Zr₁₀WSb₅ (I422) by r²SCAN -> conventional cell volume (32 atoms) 706.2 Å³, volume per atom 22.07 Å³
CsNiCl3-type cesium cadmium bromide by r²SCAN+rVV10 -> volume of the conventional unit cell (10 atoms) 336.2 Å³